AuNiAgO₄ (Imma, orthorhombic) was studied in r²SCAN+U, where its magnetic moment equals 0.24 μB/atom.
Within r²SCAN with HSE06 band edges, Re incorporated on the Hf sublattice (ReHf) in HfO₂ (Pca2₁, orthorhombic) is found to have a unpaired electrons (charge +3) of 0.00, a unpaired electrons (charge +2) of 1, a unpaired electrons (charge +1) of 2, a unpaired electrons (charge -1) of 2 and a unpaired electrons (charge -2) of 1.
Al₂Ca₂O₅ (Ima2, orthorhombic) was studied in r2SCAN, where its shear modulus equals 85.5 GPa, its Young's modulus equals 217 GPa, its Poisson ratio equals 0.27, its density equals 3.50 g/cm³, its hydrostatic bulk modulus equals 155 GPa and its universal anisotropy index equals 0.43. When it is measured, the density is 3.481 g/cm³ (X-ray density).
Within r2SCAN, BaNiAl9 (P63/mmc) is found to have a field gradient Vzz (Ni) of 0.66 ×10²¹ V/m², a field gradient's asymmetry (Ni) of 0.00, a quadrupole coupling size (Ni) of 2.59 MHz and a highest NQR line (Ni) of 1.30 MHz.
Within r2SCAN, Zr2CoCu (P4/mmm) is found to have a magnetic moment of 0.10 μB/atom.
The (001) surface of PdO2 (P42/mnm) (ending in PdO2 over PdO2) was studied in r2SCAN, where its outer atoms move out from slab middle (Pd) equals -0.07 Å and its outer atoms move out from slab middle (O) equals 0.04 Å.
Co₂Sr₂O₅ (C2, monoclinic) was studied in r²SCAN+U, where its distance to the next valence band of its spin equals 0.27 eV.
Within r²SCAN+rVV10, orthorhombic OsAs₂(101)/orthorhombic Te₂SO₇(010) is found to have a work of separation of 0.274 J/m², a shortest distance across of 2.22 Å and an interface dipole of 0.364 eV.
SrHfSb2 (R-3m) was studied in r²SCAN+rVV10, where its reflectance (450 nm) equals 32 %, its reflectance (550 nm) equals 32 %, its reflectance (633 nm) equals 47 % and its reflectance (650 nm) equals 48 %.
RbHBrF (Cm) was studied in r²SCAN+rVV10, where its electron density of states mass equals 0.41 m_e, its effective density of conduction states at 300 K equals 6.5e+18 per cm³, its distance to the next conduction band equals 1.86 eV, its hole mass equals 3.9 m_e, its hole density of states mass equals 4.7 m_e and its effective density of valence states at 300 K equals 2.5e+20 per cm³.
Within r²SCAN+rVV10, cubic TiPtSn(110)/cubic InP(110) is found to have a work of separation of 2.27 J/m², a shortest distance across of 2.58 Å and an interface dipole of 0.47 eV.
Within r2SCAN, the (001) facet of kyanite-type Al₂GeO₅ (P1̄, triclinic) (outermost layer 2 O, subsurface Al) is found to have a surface energy of 1.20 J/m2.
Within r2SCAN, Na2BeGeSe3S (P1) (-1.5% biaxial strain in the (001) plane) is found to have a calculated band gap of 2.59 eV.
Within r2SCAN, a neutral vacant Ca site (VCa) in CrCa₂N₃ (P1̄, triclinic) (Wyckoff position 2i (0.34, 0.55, 0.3), Ca-rich limit) is found to have a formation energy of 4.07 eV.
Rh₂TiHf₃ (P4mm, tetragonal) was studied in r2SCAN, where its mean interband ε2 from 800 to 2500 nm equals 36.
RbKFe2Cl8 (C2/m) was studied in r²SCAN+U+rVV10, where its quadrupole coupling size (K) equals 2.58 MHz, its highest NQR line (K) equals 1.32 MHz, its field gradient Vzz (Fe) equals -1.85 ×10²¹ V/m² and its field gradient's asymmetry (Fe) equals 0.60.